Computed values

Calculations on Zr4AuCu in I422, No. 97 with OFR2 yield a mean density of states in a window of roughly ±0.2 eV centred on EF of 1.302 states/eV per atom.